Simulation summary

Calculations on hexagonal LuAgSi in P-62m, No. 189 with r2SCAN meta-GGA yield a volume of the conventional unit cell of 170.3 Å³ and a number of formula units Z of 3.
Calculations on trigonal InGaAlSb3 in P3m1, No. 156 with PBE+D3(BJ) yield a cell volume V of 184.8 Å³ and a number of atoms in the cell of 6.
With PET-OMat-S (machine-learned potential), we obtain for Ba2CoWO6 in Fm-3m a unit cell volume of 557.6 Å³, a number of formula units Z of 4 and a volume per atom of 13.94 Å³.
With r2SCAN meta-GGA, we obtain for tetragonal CoGe2 in I4/mcm, No. 140 a volume of the conventional unit cell (12 atoms) of 164.4 Å³ and a volume per atom of 13.70 Å³.
With r2SCAN+U, we obtain for monoclinic Bi3WO7 in C2, No. 5 a cell volume V of 653.4 Å³, a number of formula units Z of 4 and a volume per atom of 14.85 Å³.
With DFT-LDA, we obtain for orthorhombic CaGe in Cmcm, No. 63 a unit-cell volume of 185.6 Å³ and a number of formula units Z of 4.
Calculations on In2O2Te in I4/mmm with DFT (PBEsol) yield a cell volume V (Z = 2) of 173.6 Å³.
With r2SCAN meta-GGA, we obtain for monoclinic NaMn2O3 in C2/m, No. 12 a volume of the conventional unit cell (Z = 4) of 253.0 Å³.
With r2SCAN meta-GGA, we obtain for CsSrP in P4/nmm a cell volume V (6 atoms) of 235.1 Å³.
With DFT-LDA, we obtain for monoclinic MgSb2O6 in C2/m, No. 12 a unit cell volume (Z = 2) of 221.8 Å³.
Calculations on orthorhombic TaNbN2 in Pmmn, No. 59 with DFT (PBEsol) yield a cell volume (8 atoms) of 83.59 Å³ and a volume per atom of 10.45 Å³.
Calculations on hexagonal Ce3Al in P63/mmc, No. 194 with PBE+D3 yield a cell volume of 192.3 Å³ and a number of formula units Z of 2.
Calculations on triclinic CaPO3F·2H2O in P-1, No. 2 with HSE06+D3 yield a cell volume V (24 atoms) of 238.6 Å³ and a volume per atom of 9.940 Å³.
With r2SCAN+rVV10, we obtain for rhombohedral ScGeSbTe4 in R3m, No. 160 a unit cell volume (hexagonal axes, 21 atoms) of 632.1 Å³ and a volume per atom of 30.10 Å³.
Calculations on tetragonal NiHfAs2 in P4/nmm, No. 129 with DFT (PBEsol) yield a unit cell volume (8 atoms) of 124.8 Å³.
With r2SCAN+D3(BJ), we obtain for monoclinic In4Se3S in C2/m, No. 12 a volume of the conventional unit cell (32 atoms) of 925.2 Å³.
With SCAN, we obtain for cubic TiOs2Si in Fm-3m, No. 225 a conventional cell volume (16 atoms) of 212.9 Å³ and a volume per atom of 13.31 Å³.
With DFT-LDA, we obtain for orthorhombic Y2GaIn2As in Amm2, No. 38 a cell volume of 260.6 Å³ and a number of formula units Z of 2.
With r2SCAN meta-GGA, we obtain for tetragonal Mg2VIr3 in P4/mmm, No. 123 a conventional cell volume (6 atoms) of 85.92 Å³.
Calculations on infinite-layer SrCuO2 with vdW-DF-cx yield a unit cell volume (Z = 1) of 52.88 Å³.
Calculations on hexagonal LaRh3B2 in P6/mmm, No. 191 with r2SCAN+rVV10 yield a unit cell volume (Z = 1) of 81.12 Å³.
Calculations on Ta2Si in P63/mmc with r2SCAN meta-GGA yield a unit cell volume of 96.68 Å³ and a number of atoms in the cell of 6.
Calculations on monoclinic C7H4Br2Se in P21/m, No. 11 with rVV10 yield a unit cell volume (Z = 2) of 396.9 Å³ and a volume per atom of 14.18 Å³.
With r2SCAN meta-GGA, we obtain for Ni in Im-3m a conventional cell volume (2 atoms) of 20.96 Å³ and a volume per atom of 10.48 Å³.
With DFT-LDA, we obtain for Hg3Pb2Se5 in R3m a cell volume V (hexagonal axes, Z = 3) of 933.6 Å³.
With r2SCAN+rVV10, we obtain for tetragonal Ag14Te in P4/nmm, No. 129 a conventional cell volume of 534.3 Å³ and a number of formula units Z of 2.
Calculations on orthorhombic YSc2InN4 in Imma, No. 74 with DFT (PBEsol) yield a volume of the unit cell of 394.3 Å³, a number of formula units Z of 4 and a volume per atom of 12.32 Å³.
Calculations on NaCl-type KI with revPBE+D3(BJ) yield a unit-cell volume (8 atoms) of 348.0 Å³.
Calculations on tetragonal Mg4RhAg3 in P4/mmm, No. 123 with r2SCAN+rVV10 yield a conventional cell volume (Z = 1) of 135.2 Å³ and a volume per atom of 16.91 Å³.
Calculations on TeO2 in C2/c with r2SCAN+D3(BJ) yield a conventional cell volume of 183.8 Å³, a number of atoms in the cell of 12 and a volume per atom of 15.32 Å³.
With r2SCAN+U, we obtain for tetragonal NaBaCo2O4 in I-4, No. 82 a cell volume of 228.5 Å³ and a number of formula units Z of 2.
With DFT (PBE), we obtain for L12 LuPt3 a cell volume V of 68.26 Å³, a number of atoms in the cell of 4 and a volume per atom of 17.06 Å³.